DFT results

* AuFe2Ni2Pt3 (Pmm2): SCAN (remark: another spin order may be lower) total magnetic moment 9.75 μB per formula unit
* Mn17Fe13O40 (P-1): r2SCAN+U total magnetic moment 13.00 μB per formula unit
* Co3Lu (R-3m): vdW-DF3-opt2 total magnetic moment 3.57 μB per formula unit
* FeHfTa4 (C2/m): rMS-RPBEl total magnetic moment 0.28 μB per formula unit
* Mn2PtNi (Pmmm): DFT-PBEsol (remark: other calculations of this phase find no net moment) total magnetic moment 8.63 μB per formula unit
* FeNi2Pt (I-4m2): DFT-PBEsol total magnetic moment 4.40 μB per formula unit
* LaCrAs2 (R-3m): DFT (r2SCAN) total magnetic moment 0.00 μB per formula unit
* O12Sn4TiZr3 (P1): DFT (r2SCAN) total magnetic moment 0.00 μB per formula unit